First-principles data

Compound	Symmetry	Theory	Result
triclinic Mn3Co	#2	r2SCAN meta-GGA	rigidity modulus 63.3 GPa; Young's modulus E 158 GPa; Poisson's coefficient ν 0.25; ρ 7.17 g cm⁻³; bulk modulus B 105 GPa; universal anisotropy index A^U 3.7
perovskite calcium metaplumbate	-	r2SCAN meta-GGA	rigidity modulus 57.7 GPa; Young's modulus E 151 GPa; Poisson's coefficient ν 0.31; ρ 7.17 g cm⁻³; bulk modulus B 129 GPa; universal anisotropy index A^U 0.18
hexagonal ErRh3B2	#191	r2SCAN meta-GGA	rigidity modulus 115 GPa; Young's modulus E 297 GPa; Poisson's coefficient ν 0.29; ρ 10.6 g cm⁻³; bulk modulus B 230 GPa; universal anisotropy index A^U 0.21
tetragonal CuZn2AlSe4	#121	r2SCAN meta-GGA	rigidity modulus 31 GPa; Young's modulus E 80 GPa
tetragonal HfTi2Sb	#131	r2SCAN meta-GGA	rigidity modulus 54 GPa; Young's modulus E 139 GPa
triclinic Mg3Fe4V6O24	#2	r2SCAN+U	rigidity modulus 46.3 GPa; Young's modulus E 120 GPa; Poisson's coefficient ν 0.29; ρ 3.55 g cm⁻³; bulk modulus B 93.8 GPa; universal anisotropy index A^U 0.32
monoclinic NaAgV2O4F4	#13	r2SCAN meta-GGA	rigidity modulus 23.7 GPa; Young's modulus E 63.0 GPa; Poisson's coefficient ν 0.33; ρ 4.19 g cm⁻³; bulk modulus B 58.5 GPa; universal anisotropy index A^U 1.3
triclinic bismuth triazide	#2	r2SCAN+rVV10	rigidity modulus 14.6 GPa; Young's modulus E 37.0 GPa; Poisson's coefficient ν 0.26; ρ 4.14 g cm⁻³; bulk modulus B 24.5 GPa; universal anisotropy index A^U 2.8